| Crystal | Symmetry | Method | Result |
|---|---|---|---|
| Y3GaInN5 | Imm2, No. 44 | PET-OMat-S+D3(BJ) (machine-learned potential) | conventional cell volume 265.9 Å³; number of atoms in the cell 20 |
| NaMn2CuAs2 | I4_1md, No. 109 | hybrid DFT (HSE06) | conventional cell volume 478.1 Å³; number of atoms in the cell 24 |
| BC18O2F15 | P-1, No. 2 | r2SCAN+rVV10 | conventional cell volume (72 atoms) 847.4 Å³ |
| ordered Ga0.4Al0.6N | C2/m, No. 12 | SevenNet-l3i5 (machine-learned potential) | conventional cell volume 178.7 Å³; number of atoms in the cell 20; volume per atom 8.934 Å³ |
| CuHg2 | Immm | DFT (r2SCAN) | conventional cell volume (18 atoms) 339.1 Å³ |
| SrCe2O4 | P63/mmc | DFT (r2SCAN) | conventional cell volume 228.6 Å³; number of formula units Z 2 |
| Li2Mn2Br7 | C2/m | r2SCAN+U+rVV10 | conventional cell volume (22 atoms) 644.8 Å³; volume per atom 29.31 Å³ |
| Na2Se2 | P6_3/mmc, No. 194 | DFT (r2SCAN) | conventional cell volume 200.8 Å³; number of formula units Z 2; volume per atom 25.10 Å³ |
| Hf4WC5 | R-3m, No. 166 | PET-MAD-S 1.6 (machine-learned potential) | conventional cell volume (hexagonal axes) 358.9 Å³; number of formula units Z 3 |
| LaPtO3 | P21/m | DFT (r2SCAN) | conventional cell volume (10 atoms) 145.2 Å³ |
| B2AsSb | R3m, No. 160 | DFT (PBEsol) | conventional cell volume (hexagonal axes) 189.5 Å³; number of formula units Z 3 |
| BaWO4 | I41/amd | DFT (r2SCAN) | conventional cell volume 462.7 Å³; number of atoms in the cell 24 |
| YRhBC | P4/nmm, No. 129 | SOGGA11 | conventional cell volume (8 atoms) 107.0 Å³ |
| Y3TiN4 | Cmmm, No. 65 | DFT (PBEsol) | conventional cell volume (16 atoms) 205.7 Å³ |
| In2Si2O7 | C2/m | hybrid DFT (HSE06) | conventional cell volume 263.5 Å³; number of formula units Z 2; volume per atom 11.98 Å³ |
| TiRhCu2 | I4/mmm, No. 139 | DFT (PBEsol) | conventional cell volume (8 atoms) 102.1 Å³ |
| PbCd3SSe3 | Pmm2, No. 25 | PET-OMat-S (machine-learned potential) | conventional cell volume (8 atoms) 250.4 Å³ |
| AuMg2GaO4 | I-42m, No. 121 | hybrid DFT (HSE06) | conventional cell volume (16 atoms) 204.0 Å³; volume per atom 12.75 Å³ |
| Sr2CoWO6 | P-1, No. 2 | r2SCAN+U | conventional cell volume 124.9 Å³; number of formula units Z 1; volume per atom 12.49 Å³ |
| Ti5Cu3 | Im-3m | DFT (r2SCAN) | conventional cell volume 236.3 Å³; number of atoms in the cell 16 |
| Rh2AlGa | P21 | PET-OMAD-S+D3(BJ) (machine-learned potential) | conventional cell volume 106.0 Å³; number of formula units Z 2 |
| Co2Ni2AgAl5 | P2/m, No. 10 | SevenNet-l3i5 (machine-learned potential) | conventional cell volume 127.7 Å³; number of atoms in the cell 10 |
| Ba3Re2O9 | R-3m, No. 166 | hybrid DFT (HSE06) | conventional cell volume (hexagonal axes) 591.4 Å³; number of atoms in the cell 42 |
| Y4CuZn | P4/mmm, No. 123 | MACE-MPA-0 (machine-learned potential) | conventional cell volume (6 atoms) 155.3 Å³ |